{"compound": "RaAg2SiS4", "space_group": "I222, #23", "method": "DFT-r2SCAN", "unit cell volume [Å³]": 386.4, "number of formula units Z": 2, "volume per atom [Å³]": 24.15}
{"compound": "MgGa4", "space_group": "I4/m, #87", "method": "r2SCAN+D4", "volume of the unit cell (Z = 2) [Å³]": 176.3, "volume per atom [Å³]": 17.63}
{"compound": "SiSe2", "space_group": "Fdd2, #43", "method": "DFT-PBEsol", "unit-cell volume (72 atoms) [Å³]": 2114}
{"compound": "YInF6", "space_group": "P21/m, #11", "method": "r2SCAN+rVV10", "unit cell volume (16 atoms) [Å³]": 185.1}
{"compound": "Nb6C5N", "space_group": "C2/m", "method": "DFT-r2SCAN", "unit-cell volume [Å³]": 268.7, "number of formula units Z": 2}
{"compound": "ordered W1.5Mo0.5S7", "space_group": "P3m1, #156", "method": "r2SCAN+rVV10", "volume of the unit cell [Å³]": 359.1, "number of atoms in the cell": 18}
{"compound": "beta-Ge3N4", "space_group": "P63/m, #176", "method": "PET-MAD-S 1.6 (machine-learned potential)", "unit cell volume [Å³]": 172.3, "number of formula units Z": 2}
{"compound": "Ta2Nb3C5", "space_group": "Amm2, #38", "method": "DFT-PBE", "volume of the unit cell [Å³]": 232.3, "number of formula units Z": 2}
{"compound": "LaRhCuSn2", "space_group": "P4/nmm, #129", "method": "DFT-r2SCAN", "unit cell volume [Å³]": 218.1, "number of atoms in the cell": 10, "volume per atom [Å³]": 21.81}
{"compound": "LaBS3", "space_group": "C2/m, #12", "method": "DFT-r2SCAN", "cell volume (Z = 4) [Å³]": 393.3}
{"compound": "Cs4CeSm3S8", "space_group": "R-3m", "method": "r2SCAN+rVV10", "cell volume (hexagonal axes) [Å³]": 1455, "number of atoms in the cell": 48}
{"compound": "Zr3CO", "space_group": "R-3", "method": "SevenNet-0 (machine-learned potential)", "unit-cell volume (hexagonal axes, Z = 6) [Å³]": 454.1}